DFT results

* tetragonal Y2Au5P2 (No. 123): r2SCAN meta-GGA formation energy -0.54 eV per atom
* monoclinic LiAsBr4 (No. 15): r2SCAN+rVV10 formation energy -0.86 eV per atom
* orthorhombic Fr2NaInSb2 (No. 72): r2SCAN+rVV10 formation energy -0.61 eV per atom
* tetragonal Hf(P2S6)2 (No. 88): r2SCAN meta-GGA formation energy -0.51 eV per atom
* Sr6Co2RuO12 (C2/m): r2SCAN+U formation energy -2.38 eV per atom
* La5Bi2O12 (C2/m): r2SCAN meta-GGA formation energy -2.79 eV per atom
* monoclinic Cu16SiB16S31 (No. 3): r2SCAN meta-GGA formation energy -0.40 eV per atom
* CaZn2In (Fm-3m): r2SCAN meta-GGA formation energy -0.26 eV per atom
* trigonal Ti11VSi6 (No. 162): r2SCAN meta-GGA formation energy -0.64 eV per atom
* hexagonal LaTi3 (No. 187): SevenNet-l3i5 (machine-learned potential) formation energy 0.22 eV per atom
* orthorhombic Li2GeO3 (No. 36): MS2 formation energy -2.05 eV per atom
* Ga0.35In0.65TaO4 (No. 13), random mixed crystal: r2SCAN meta-GGA formation energy -2.64 eV per atom